formula & space group & theory & result \\
\hline
tetragonal BaCu2GeS4 & #121 & DFT-r2SCAN & magnetic moment 0.00 μB per formula unit \\
RbPt(SO4)2 & P-1 & DFT-r2SCAN & total magnetic moment 0.00 μB/formula unit \\